(001)-oriented CsAu2F7 surface in C2/c, 6.3 Å thick layer; GGA-PBEsol; surface electron affinity (EA) 5.62 eV
sodium titanium disulfide (NaTiS2) in P-3m1, under an applied pressure of 15 GPa; revTPSS; electronic DOS in a window of about ±0.2 eV centered on the Fermi energy 0.433 states/eV per atom; Fermi velocity averaged over the Fermi surface 4.243 10⁵ m/s